First-principles data

| formula | symmetry | theory | result |
|---|---|---|---|
| Ni2(OH)3Br | P21/m | PBE | unit-cell volume (18 atoms) 215.1 Å³ |
| ThCr2Si2-type SrCo2Si2 | I4/mmm | PBEsol | unit-cell volume (Z = 2) 159.1 Å³; volume per atom 15.91 Å³ |